DFT results

Pr2ScGaO6 (P21/c) by PBEsol -> ΔE(f → empty bands) in the Hubbard-I limit 5.6 eV